Computed values

Q: What does DFT-r2SCAN give for the (111) surface of B2 TiRh (Pm-3m) (ending in Ti over Rh)?
A: The vacuum work function is 2.89 eV.

Task: estimate the DFT-r2SCAN result for TaCoSi (No. 62).
Answer: Fermi-level density of states g(EF) in the presence of SOC 0.22 per eV per atom and cohesive energy with SOC 6.27 eV per atom

Q: What does DFT-r2SCAN give for La8NiGa2 (No. 12)?
A: The plasma frequency is 2.18 eV, the rms electron group velocity at EF is 2.58 ×10⁵ m/s, the product of resistivity and mean free path is 28.7 ×10⁻¹⁶ Ω m², the smallest intraband plasma frequency is 1.84 eV, the plasma frequency along the direction where it is highest is 2.34 eV and the ρ × λ (best axis) is 25.0 ×10⁻¹⁶ Ω m².

Q: What does DFT-HSE06 give for Rb3LaAc2O6 (C2/m)?
A: The theoretical VBM–CBM gap is 4.51 eV.

Q: What does r2SCAN+rVV10 give for K2HgTiS4 (I-4)?
A: The EFG tensor eigenvalue Vzz for Ti is 3.06 ×10²¹ V/m², the EFG asymmetry (Ti) is 0.00, the Ti quadrupolar coupling constant CQ (absolute value) is 18.3 MHz, the frequency of the uppermost Ti NQR line is 3.92 MHz, the EFG tensor eigenvalue Vzz for S is 6.94 ×10²¹ V/m² and the EFG asymmetry (S) is 0.29.

Task: estimate the HSE06+SOC result for the junction between Hg0.0625Zn0.9375Se0.8125Te0.1875 and Zn0.25Cd0.75S0.25Se0.75 (substrate: InP(110)).
Answer: conduction band offset of Zn0.25Cd0.75S0.25Se0.75 with respect to Hg0.0625Zn0.9375Se0.8125Te0.1875 -0.327 eV, valence band offset of Hg0.0625Zn0.9375Se0.8125Te0.1875 with respect to Zn0.25Cd0.75S0.25Se0.75 0.391 eV, theoretical band gap of Hg0.0625Zn0.9375Se0.8125Te0.1875 1.608 eV and theoretical band gap of Zn0.25Cd0.75S0.25Se0.75 1.673 eV

Task: estimate the DFT-r2SCAN result for LaPtSn2 (No. 71).
Answer: interband contribution to ε2 at 3 eV 16 and interband contribution to ε2 at 5 eV 9.0

Q: What does DFT-r2SCAN give for Be4SbO7 (No. 216)?
A: The largest atom-resolved magnetic moment is 0.14 Bohr magnetons, the magnetization is 0.10 T, the unsigned degree of spin polarisation at EF is 100 % and the energy gain of the FM state over the most stable alternative spin configuration is 21 meV per magnetic atom.

Task: estimate the r2SCAN with hybrid band edges result for amorphous LuTbO3 on GaN (remark: a learned potential made the glass; this method failed a lab check: barrier for electrons; 4f levels left out).
Answer: conduction-edge offset (LuTbO3 relative to GaN) 1.235 eV

Task: estimate the DFT-r2SCAN result for Li8PtO6 (No. 148).
Answer: effective mass of electrons in the (001) plane 3.8 m₀ and electron mass parallel to the c-axis 3.1 m₀

Q: What does revTPSS give for 1T-VS2?
A: The theoretical VBM–CBM gap is 0.00 eV.

Q: What does DFT-r2SCAN give for a dilute Sb solute in ZrMn6Ge6 (P6/mmm) (remark: it replaces Ge; with a chemical potential of 0.0 eV for the replaced atom)?
A: The heat of solution ΔH_sol from the pure element is 0.30 eV.